Simulation summary

Formula; Symmetry; Method; Result
omeiite (OsAs2); Pnnm; LAK; "unit-cell volume 105.5 Å³; number of formula units Z 2; volume per atom 17.58 Å³"
alpha-cristobalite germanium(IV) oxide; -; DFT (PBE); "volume of the conventional unit cell (Z = 4) 188.6 Å³; volume per atom 15.72 Å³"